MnFeAl₄ (P4/mmm, no. 123) by PBEsol+DMFT at 600 K with a fixed double counting => relative DMFT spectral weight of the magnetic ions at the poorer gap edge (taken as 0 for no gap or a gap set by a wide band) 0.00 %, electronic heat capacity coefficient by DMFT 40.08 mJ/(mol K²)
CoBe3 (Fm-3m), double counting: fixed, bands: r2scan, kelvin: 600 by r2SCAN+DMFT at 600 K with a fixed double counting => relative DMFT spectral weight of the magnetic ions at the poorer gap edge (taken as 0 for no gap or a gap set by a wide band) 0.00 %, electronic heat capacity coefficient by DMFT 4.64 mJ/(mol K²)